First-principles data

1. CoFeYP<sub>2</sub> [I-4m2, no. 119]: r2SCAN cell volume V 139.1 Å³, number of formula units Z 2
2. Hf<sub>2</sub>Si<sub>2</sub>AsTe [Pmna, no. 53]: r2SCAN cell volume V (24 atoms) 458.6 Å³
3. Co<sub>3</sub>Te<sub>4</sub> [Fd-3m, no. 227]: PBE cell volume V (Z = 8) 1178 Å³
4. Rh<sub>2</sub>Mg<sub>3</sub>La<sub>4</sub> [P2/m, no. 10]: r2SCAN cell volume V (Z = 1) 251.3 Å³